Formula; Space group; Method; Result
Im-3m Fe(110) on R-3m PtCoO2(01-12); -; r2SCAN+rVV10; "ideal work of separation (W_sep) 3.56 J m-2; shortest distance across the interface 2.03 Å; work function of Fe minus that of PtCoO2 -0.08 eV"
Sr2ZnO2(SO4); P2_1; r2SCAN; magnetic moment per atom 0.00 μB/atom